| Formula | Symmetry | Functional | Density of states at the Fermi level with spin-orbit coupling [per eV per atom] |
|---|---|---|---|
| Rb₂BaAcF₈ | I4̄m2, #119 | r²SCAN | 0.94 |